Within r2SCAN+rVV10, LiCa$_2$BiO (P4/mmm) is found to have a unit cell volume of 100.9 Å³ and a number of formula units Z of 1. TiSnO$_3$ (P$\bar{3}$1m) was studied in r2SCAN+rVV10, where its unit cell volume equals 199.1 Å³ and its number of formula units Z equals 2. Within r2SCAN+D4, La$_{10}$OSe$_{14}$ (I4$_1$/acd) is found to have a unit cell volume (200 atoms) of 5364 Å³. MoMnSb$_2$ (P3m1) was studied in r2SCAN+rVV10, where its unit cell volume equals 1818 Å³, its number of atoms in the cell equals 80 and its volume per atom equals 22.73 Å³.